Computed values

| formula | space group | theory | result |
|---|---|---|---|
| Y3Ti3O8Se2 | P21/m | r2SCAN+U | E<sub>f</sub> -3.3 eV per atom |
| orthorhombic Ti<sub>2</sub>Ir<sub>5</sub>Pt | Pbam | DFT (r2SCAN) | unscreened Drude plasma energy 4.65 eV; minimum unscreened plasma energy over polarizations 4.22 eV; opaque-surface solar absorptance α<sub>sol</sub> 38 %; luminous transmittance T<sub>lum</sub> for a 10 nm thin film 8 %; width of the hyperbolic region 0.00 eV; average imaginary part of the interband relative permittivity (800–2500 nm) 36 |
| cubic FeRhIrAl | F-43m | DFT (r2SCAN) | theoretical band gap 0.0 eV |
| tetragonal YCo<sub>4</sub>Sn<sub>4</sub>Ge<sub>2</sub> | I-42m | DFT (r2SCAN) | per-atom electron population of the occupied Sn(5p) states 2.6; Sn 5p-band center vs. E<sub>F</sub> (occupied states) -3.90 eV; per-atom electron population of the occupied Ge(4s) states 1.5; Ge 4s-band center vs. E<sub>F</sub> (occupied states) -9.25 eV; per-atom electron population of the occupied Ge(4p) states 2.8; Ge 4p-band center vs. E<sub>F</sub> (occupied states) -3.97 eV |